DFT results

compound  symmetry  method  remark  result
MgRuTe  F-43m  PET-MAD-S 1.6 (machine-learned potential)  without LO-TO splitting  top zone-centre optical mode 247 cm-1
CuCo2Sn  P4/mmm, No. 123  DFT-LDA  -  DOS within ~0.4 eV of EF 1.224 states/eV per atom; spin polarization near EF -45.61 %; maximum atom-resolved spin moment 0.519 μB